Computed values

* YScO4 in #8, +0.5% biaxial strain in the (001) plane: hybrid DFT (HSE06) longest O bond length in the first coordination shell 2.269 Å, ε⊥ (normal to the (001) plane) -0.492 %